DFT results

Within HSE06, TaW2Ti in Imm2 is found to have a lowest Γ-point phonon frequency excluding acoustic modes (imaginary reported as negative) of 135.6 cm^-1.
Sb2Se2Te in R3m (-3% uniaxial strain along [0001], other dimensions held) was studied in PET-OMat-S+D3(BJ) (machine-learned potential), where its lowest Γ-point phonon frequency excluding acoustic modes (imaginary reported as negative) equals 54.63 cm^-1.
AlGaIn₃P₅ in Cm, No. 8 (under 4 GPa pressure) was studied in PBEsol, where its lowest Γ-point phonon frequency excluding acoustic modes (imaginary reported as negative) equals 56.42 cm^-1, its average high-frequency dielectric constant equals 10.10 and its directionally averaged long-wavelength refractive index equals 3.178.
Within PBEsol, ferroelectric LiNbO₃ ((0001)-plane biaxial strain: +1%) is found to have a lowest Γ-point phonon frequency excluding acoustic modes (imaginary reported as negative) of 142.7 cm^-1, an average high-frequency dielectric constant of 5.431, a directionally averaged long-wavelength refractive index of 2.330 and a birefringence Δn (ne − no) of -0.055. Experiment gives unstrained LiNbO3 (R3c) an electronic permittivity of 4.5 (single crystal, at 1060 nm, square of refractive index at 1.06 um), a refractive index of 2.2 (at 1060 nm, 298 K) and a size of the birefringence of 0.09 (single crystal, at 589 nm).
C₂Lu₃ in P3̄m1, No. 164 was studied in PET-MAD-S 1.6 (machine-learned potential), where its lowest Γ-point phonon frequency excluding acoustic modes (imaginary reported as negative) equals 74.95 cm^-1.
Y4GaN5 in Immm was studied in PBEsol, where its lowest Γ-point phonon frequency excluding acoustic modes (imaginary reported as negative) equals -226.5 cm^-1.
Within r2SCAN, As₃Ga₅Sb₂ in Imm2, No. 44 is found to have a lowest Γ-point phonon frequency excluding acoustic modes (imaginary reported as negative) of 53.84 cm^-1, a direction-averaged lattice contribution to the thermal conductivity at 300 K of 19.53 W/(m K) and a mean κ_lat of the monoisotopic crystal at T = 300 K of 19.89 W/(m K).
Within PBEsol, F₆YZr in Fm3̄m, No. 225 (+0.5% strain applied along the [110] axis) is found to have a lowest Γ-point phonon frequency excluding acoustic modes (imaginary reported as negative) of 58.68 cm^-1.
Within HSE06, GaO₆Y₃ in Cmc2₁, No. 36 (under 12 GPa pressure) is found to have a lowest Γ-point phonon frequency excluding acoustic modes (imaginary reported as negative) of 97.25 cm^-1.
RbKGaF5 in Pmmm was studied in r2SCAN+D4, where its lowest Γ-point phonon frequency excluding acoustic modes (imaginary reported as negative) equals 65.93 cm^-1, its average high-frequency dielectric constant equals 1.915 and its directionally averaged long-wavelength refractive index equals 1.384.
SeSn₄Te₃ in C2, No. 5 was studied in r2SCAN, where its lowest Γ-point phonon frequency excluding acoustic modes (imaginary reported as negative) equals -68.57 cm^-1.
Within r2SCAN, Cd₄Mg₃S₅Se₂ in R3m, No. 160 is found to have a lowest Γ-point phonon frequency excluding acoustic modes (imaginary reported as negative) of 24.32 cm^-1, a direction-averaged lattice contribution to the thermal conductivity at 300 K of 7.874 W/(m K), a κL perpendicular to c at 300 K of 9.542 W/(m K), a c-axis κ_lat at 300 K of 4.538 W/(m K) and a mean κ_lat of the monoisotopic crystal at T = 300 K of 8.172 W/(m K).
Within optB88-vdW, AgCN in P6mm, No. 183 is found to have a lowest Γ-point phonon frequency excluding acoustic modes (imaginary reported as negative) of 145.6 cm^-1.
AuInZr in P6₃mc, No. 186 was studied in HSE12s, where its lowest Γ-point phonon frequency excluding acoustic modes (imaginary reported as negative) equals 67.70 cm^-1.
CuHf₂Ru in P4/mmm, No. 123 was studied in PBEsol, where its lowest Γ-point phonon frequency excluding acoustic modes (imaginary reported as negative) equals 86.66 cm^-1, its phonon-induced electrical resistivity parallel to the basal plane at 300 K equals 33.33 μΩ-cm, its phonon-limited resistivity along the c axis at 300 K equals 32.88 μΩ-cm, its electron-phonon mass enhancement parameter λ equals 0.647 and its mean free path le of conduction electrons at 300 K equals 4.426 nm.
orthorhombic Sb₂Se₃ in Pnma, No. 62 ((010)-plane biaxial strain: -1%) was studied in rVV10, where its lowest Γ-point phonon frequency excluding acoustic modes (imaginary reported as negative) equals 13.44 cm^-1.